## CaTiN2 (space group P4/nmm)
r2SCAN results
energy separation to the next band at the valence band maximum: 0.00 eV
minimum energy separation to the next conduction band for states near the CBM: 1.74 eV
smallest energy separation to the next band among states near the valence band maximum: 0.00 eV
mean effective mass m* of the heavier charge carrier: 0.58 m₀

## Si7AsH7 (space group Pm)
r2SCAN+rVV10 results
energy separation to the next band at the valence band maximum: 0.45 eV
minimum energy separation to the next conduction band for states near the CBM: 0.98 eV
smallest energy separation to the next band among states near the valence band maximum: 0.21 eV
splitting between the spin-up and spin-down conduction band minima: 0.00 eV
depth of the highest opposite-spin valence state below the valence band maximum: 0.00 eV

## K<sub>2</sub>SrNb<sub>2</sub>O<sub>7</sub> (space group I4/mmm)
a calculation of effective masses (r2SCAN on HSE06's structure, without spin-orbit coupling) results
energy separation to the next band at the valence band maximum: 0.03 eV
minimum energy separation to the next conduction band for states near the CBM: 0.07 eV
smallest energy separation to the next band among states near the valence band maximum: 0.00 eV